Computed values

PrCu₉Cd₂ (space group P4/mbm, No. 127); PBEsol (remark: another spin order may be lower); net moment per formula unit: 2.30 μB
Mn₂FeB₂ (space group P4/mbm, No. 127); r2SCAN; total magnetic moment: 6.53 μB per formula unit
MgMnSn (space group P4/nmm); PBEsol (remark: other calculations of this phase find no net moment); magnetic moment per formula unit: 2.41 μB
ScZrRh₂SbTe (space group P4̄m2, No. 115); r2SCAN+rVV10; total magnetic moment: 0.00 μB/formula unit
La₂TiMnS₆ (space group Fm3̄m, No. 225); LDA (remark: another spin order may be lower); magnetic moment: 1.99 μB/formula unit
TaAs (space group P6̄m2, No. 187); r2SCAN; magnetic moment: 0.00 μB/formula unit
Cu₂Co (space group P3̄m1, No. 164); r2SCAN; magnetic moment: 1.86 μB per formula unit
Eu₃S₄ (space group I4̄3d, No. 220); HSEsol; net moment: 19.00 μB/formula unit
GdFe₂B₂ (space group I4/mmm, No. 139); HSE06; magnetic moment per formula unit: 9.55 μB
HfGa₂ (space group I4₁/amd, No. 141); r2SCAN; net magnetic moment: 0.00 μB per formula unit
CrZn16Sn15Sb16As16 (space group P1); r2SCAN+rVV10; magnetic moment: 0.00 μB/formula unit
Mg8Ti3TaCO7N4 (space group P3m1); r2SCAN; total spin moment per formula unit: 0.00 μB
ScTi5In2 (space group Amm2); r2SCAN; total magnetic moment: 8.05 μB/formula unit
LiTcF₆ (space group Fm3̄m, No. 225); r2SCAN; total spin moment per formula unit: 2.0 μB
FeAlSn (space group I4mm, No. 107); HSE06 (remark: other calculations of this phase find no net moment); net magnetic moment per f.u.: 1.22 μB
ScMnAu₄ (space group P4/mmm, No. 123); HSEsol (remark: other calculations of this phase find no net moment); total spin moment: 4.06 μB/formula unit
FePt₄Zn (space group P4/mmm, No. 123); PBEsol (remark: another spin order may be lower); net magnetic moment per f.u.: 3.57 μB
NdCo₂B₂ (space group I4/mmm, No. 139); PBEsol (remark: other calculations of this phase find no net moment); net moment: 3.10 μB/formula unit
CrNiP (space group Pnma, No. 62); r2SCAN; net magnetic moment per f.u.: 3.01 μB
HfTaAl₂ (space group I4/mmm, No. 139); r2SCAN; net moment: 0.00 μB/formula unit
Ta₃Nb₆Mo (space group P2₁/m, No. 11); r2SCAN; total magnetic moment: 0.00 μB/formula unit
NF₃ (space group R3̄, No. 148); r2SCAN+rVV10; net magnetic moment: 0.00 μB per formula unit
Mg₃Co₄Ge₄ (space group I4̄3m, No. 217); r2SCAN; magnetic moment: 0.00 μB per formula unit
Hf₁₅AgSi₁₆ (space group Cm, No. 8); r2SCAN; magnetic moment: 0.00 μB/formula unit
Cs₂AgBiSe₃ (space group P2₁3, No. 198); r2SCAN+rVV10; total spin moment: 0.00 μB per formula unit
MnZnSe₂ (space group P4̄m2, No. 115); r2SCAN+rVV10; net magnetic moment per f.u.: 0.00 μB
SnSe (space group Cmmm, No. 65); r2SCAN+rVV10; net magnetic moment per f.u.: 0.00 μB
Cs₄BiZnInTe₃ (space group Pma2, No. 28); HSE06; magnetic moment per formula unit: 0.00 μB
K2W3Mo3Te6 (space group Pm); r2SCAN+rVV10; total magnetic moment: 0.00 μB/formula unit
V₃MnGa₂C₂ (space group P3m1, No. 156); SCAN; net magnetic moment: 2.73 μB per formula unit
Ti3OS (space group Cmcm); PBE; net magnetic moment per f.u.: 0.00 μB
CuNiO₂ (space group C2/m, No. 12); HSE06; total magnetic moment: 0.00 μB per formula unit